Computed values

When RbBaCO3F in No. 187 is calculated with PBEsol, the volume is 18.7 A^3/atom.
We ran PET-OMAD-S (machine-learned potential) on Pb3SnSTe3 in No. 160 (uniaxially strained by +2% along [0001]) and found that its volume is 30.9 A^3/atom.
When Zr2ON2 in No. 1 is calculated with r²SCAN shifted to the HSE06 gap, the photon energy at which the direct absorption coefficient reaches 1 μm⁻¹ is 3.36 eV, the computed excess of the optical onset over the energy gap is 0.49 eV, the photon energy at which the direct absorption coefficient reaches 10 μm⁻¹ is 3.92 eV, the direct-transition absorption coefficient α(589 nm) is 0.00 per μm and the theoretical maximum power conversion efficiency of a 0.5 μm thick solar cell from direct absorption is 2.2 %.
When ZrCoNiGa in No. 216 is calculated with r²SCAN + SOC, the m_orb(Zr) for M ∥ a is -0.005 Bohr magnetons, the m_orb(Co) for M ∥ a is 0.048 Bohr magnetons and the m_orb(Ni) for M ∥ a is 0.031 Bohr magnetons.
We ran r²SCAN+D3(BJ)-ATM on a nanosheet of In2Te3 in No. 12 (thickness of 2 layers) and found that its energy of cleavage is 0.22 J/m2.
We ran HSE06 on Rb2ZrClI3Br2 in No. 8 and found that its computed band-gap energy is 2.95 eV.
We ran SevenNet-l3i5 (machine-learned potential) on AgNi2AlO4 in I-42m (+2.4% biaxial strain in the (110) plane) and found that its strain energy per atom is 4.473 meV per atom and its ⟨σ_∥⟩ (tension positive) is 2.490 GPa.
We ran r2SCAN on Ti2AgC in No. 166 and found that its ε_2 at 3 eV excluding the intraband (Drude) term is 9.6 and its ε_2 at 5 eV excluding the intraband (Drude) term is 9.1.
When SnSb2Te4/MoSi2N4 bilayer is calculated with r²SCAN+rVV10 with HSE06 band edges (remark: this method failed a lab check: barrier for holes), the valence band offset of the bottom layer with respect to the top layer is -1.04 eV.
We ran r²SCAN with HSE06 band edges on a sulfur interstitial in Lu5GaS9 in No. 2 (remark: further charges may be stable) and found that its (2+/0) level relative to the valence band maximum is 0.57 eV, its (2+/0) level's depth below the conduction band minimum is 2.19 eV, its (0/2-) level relative to the valence band maximum is 2.54 eV and its (0/2-) level's depth below the conduction band minimum is 0.22 eV.
When an interstitial carbon atom in Sc3Ga5O12 in No. 230 is calculated with the study of a defect (r²SCAN, against HSE06's band edges), the defect formation energy at mid-gap under the most favorable growth conditions is 4.39 eV.
We ran HSE06 on BiRhS in P213 and found that its computed band-gap energy is 0.94 eV.
When Fe2AlSi in No. 123 (under biaxial strain of -3.6% in the (100) plane, other dimensions fixed) is calculated with r2SCAN, the density of states within about 0.2 eV of the Fermi energy is 0.738 states/eV per atom, the mean Fermi velocity ⟨v_F⟩ is 3.128 10⁵ m/s, the strain energy per atom is 51.52 meV per atom and the ⟨σ_∥⟩ (tension positive) is -23.33 GPa.
We ran r²SCAN + SOC on CaYCuSe3 in No. 63 and found that its ratio of electrical conductivity to relaxation time at 600 K without doping is 2.2e-05 ×10¹⁸ per Ω m s and its ratio of electrical conductivity to relaxation time at 900 K without doping is 0.0026 ×10¹⁸ per Ω m s.
We ran PBEsol+SOC on Fe5As in Cmmm and found that its density of states within about 0.2 eV of the Fermi energy is 0.873 states/eV per atom, its largest atomic spin magnetic moment is 2.303 Bohr magnetons and its largest absolute orbital contribution to an atom's magnetic moment is 0.048 Bohr magnetons.
When Ca3Al2GaSi2NbO14 in No. 5 is calculated with r2SCAN, the formation energy from the elements is -3.14 eV/atom.